Calculated properties

Co2 Mg1 Zr2 [P4/mbm] by r²SCAN => splitting between spin-up and spin-down bands averaged over the top 1 eV of filled states 0.054 eV, average spin splitting in the lowest 1 eV of unoccupied states 0.054 eV, largest transport spin polarization 17 %, energy of the most stable non-altermagnetic spin configuration with respect to the most stable altermagnetic one 18 meV per magnetic atom